Q: What does r2SCAN, from the elastic constants give for PbGe2O6 (P-31m)?
A: The polycrystalline longitudinal sound velocity is 6.46 km s⁻¹, the S-wave velocity VS of the polycrystalline aggregate is 3.58 km s⁻¹ and the Debye temperature θD calculated from elastic constants is 535 K.